DFT results

r²SCAN predicts that rhombohedral NpU₃Na₄N₈ (R3̄m, #166) has an effective density of states in the valence band at 300 K of 3.9e+20 cm⁻³, an E(VB) − E(VB−1) in the spin channel of the valence-band maximum of 0.20 eV and a magnitude of the VBM offset between spin channels of 1.33 eV.
r2SCAN+rVV10 gives orthorhombic EuN₂H₁₄B₂ (Pbcn, #60) an effective density of states in the valence band at 300 K of 2.6e+21 cm⁻³ and an E(VB) − E(VB−1) in the spin channel of the valence-band maximum of 0.00 eV.
r2SCAN+rVV10 gives K3Gd3P4S16 (C2/c) an effective density of states in the valence band at 300 K of 2.8e+20 cm⁻³, an E(VB) − E(VB−1) in the spin channel of the valence-band maximum of 0.00 eV and a magnitude of the VBM offset between spin channels of 0.04 eV.
r2SCAN+rVV10 gives C12H12Ag2CoN8 (P-421c) an effective density of states in the valence band at 300 K of 1e+21 cm⁻³, an E(VB) − E(VB−1) in the spin channel of the valence-band maximum of 0.00 eV and a magnitude of the VBM offset between spin channels of 0.09 eV.
r2SCAN+U gives orthorhombic CoY₃O₆ (Cmc2₁, #36) an effective density of states in the valence band at 300 K of 1.1e+20 cm⁻³, an E(VB) − E(VB−1) in the spin channel of the valence-band maximum of 0.00 eV and a magnitude of the VBM offset between spin channels of 0.18 eV.
r²SCAN gives monoclinic EuCa₂SbO₆ (Pc, #7) an effective density of states in the valence band at 300 K of 6e+20 cm⁻³, an E(VB) − E(VB−1) in the spin channel of the valence-band maximum of 0.00 eV and a magnitude of the VBM offset between spin channels of 0.26 eV.
r2SCAN+U predicts that monoclinic AmCrSrRaO₆ (C2/c, #15) has an effective density of states in the valence band at 300 K of 3.1e+20 cm⁻³, an E(VB) − E(VB−1) in the spin channel of the valence-band maximum of 0.00 eV and a magnitude of the VBM offset between spin channels of 0.20 eV.
r2SCAN+U predicts that monoclinic VO₂ (P2₁/c, #14) has an effective density of states in the valence band at 300 K of 4.2e+19 cm⁻³, an E(VB) − E(VB−1) in the spin channel of the valence-band maximum of 0.11 eV and a magnitude of the VBM offset between spin channels of 1.95 eV.
r²SCAN predicts that tetragonal Na₄SbO₅ (I4, #79) has an effective density of states in the valence band at 300 K of 2e+20 cm⁻³, an E(VB) − E(VB−1) in the spin channel of the valence-band maximum of 0.00 eV and a magnitude of the VBM offset between spin channels of 0.19 eV.
r2SCAN+U gives CoMnWO6 (P-31c) an effective density of states in the valence band at 300 K of 1.4e+20 cm⁻³, an E(VB) − E(VB−1) in the spin channel of the valence-band maximum of 0.00 eV and a magnitude of the VBM offset between spin channels of 0.21 eV.
r²SCAN predicts that Li4PdCrO6 (C2) has an effective density of states in the valence band at 300 K of 5.9e+20 cm⁻³, an E(VB) − E(VB−1) in the spin channel of the valence-band maximum of 0.04 eV and a magnitude of the VBM offset between spin channels of 0.56 eV.
r2SCAN+U+rVV10 predicts that trigonal VSnRbCl₆ (P312, #149) has an effective density of states in the valence band at 300 K of 1.2e+20 cm⁻³, an E(VB) − E(VB−1) in the spin channel of the valence-band maximum of 0.72 eV and a magnitude of the VBM offset between spin channels of 0.48 eV.
r²SCAN predicts that monoclinic PuNd₂Ca₃N₆ (C2/m, #12) has an effective density of states in the valence band at 300 K of 4.3e+19 cm⁻³, an E(VB) − E(VB−1) in the spin channel of the valence-band maximum of 0.70 eV and a magnitude of the VBM offset between spin channels of 0.91 eV.